Calculations on Ba3CeTiS6 [R-3c] with r²SCAN+rVV10 yield a volume of 26.3 Å³ per atom.
Calculations on ordered Sr0.5Ca0.5S2 [No. 125] with r²SCAN yield a volume of 22.5 Å³ per atom.
With r²SCAN+D3(BJ)-ATM, we obtain for Mg2HfZn6 [P6/mmm] a volume of 16.2 Å³ per atom.
Calculations on a random alloy of Zr0.25Mg0.75 [P63/mmc] with r²SCAN yield a volume of 22.5 Å³ per atom.